| Formula | Symmetry | Functional | Result |
|---|---|---|---|
| rhombohedral CsCu4P3 | R-3m | PBEsol | B_0 70 GPa |
| Ca2MgPt3Zn4 | P-4m2 | r²SCAN | stiffness matrix element C11 104 GPa; stiffness matrix element C12 72.2 GPa; stiffness matrix element C13 78.2 GPa; stiffness matrix element C33 144 GPa; stiffness matrix element C44 31.5 GPa; stiffness matrix element C66 34.3 GPa |
| cubic Lu2Ni21B6 | Fm-3m | r²SCAN | number of electrons in occupied 5d states per Lu atom 2.5; normalized first moment of the occupied Lu 5d projected density of states about E_F -3.14 eV; number of electrons in occupied 4f states per Lu atom 14; normalized first moment of the occupied Lu 4f projected density of states about E_F -3.94 eV; number of electrons in occupied 3d states per Ni atom 8.8; normalized first moment of the occupied Ni 3d projected density of states about E_F -2.10 eV |
| Bi15GaV16O64 | I-4m2 | r²SCAN | magnetic moment 0.00 μB/atom |
| Sr2Ca6P | Fm-3m | r²SCAN | magnetisation μ_0M 0.037 T; spin polarization P at the Fermi energy -68 % |
| orthorhombic BaSeO4 | Pnma | r²SCAN | electron Fröhlich parameter α_e 4.99; electron polaron binding energy 147 meV; electron polaron effective mass 2.2 m0; average ħω_LO 27 meV |
| monoclinic La3Rh4Ga4 | C2/m | r²SCAN | σ_abs/V for a small spherical nanoparticle in water at λ = 400–700 nm 17 μm²/μm³; σ_abs/V for a small spherical nanoparticle in water at λ = 700–1350 nm 5.4 μm²/μm³ |
| PuB12 | Fm-3m | r²SCAN | V/N 8.0 Å³ per atom |